Computed values

* BiNbSe2 in P-6m2: r2SCAN+rVV10 volume of the unit cell 91.56 Å³, number of formula units Z 1, volume per atom 22.89 Å³
* SrScZrN3 in Imm2: r²SCAN volume of the unit cell 180.7 Å³, number of formula units Z 2, volume per atom 15.06 Å³
* Mg3STe2 in P-3m1: PBEsol volume of the unit cell (Z = 1) 137.1 Å³, volume per atom 22.84 Å³
* W2S3Se in R3m: PBE+D3(BJ) volume of the unit cell (hexagonal axes) 322.9 Å³, number of formula units Z 3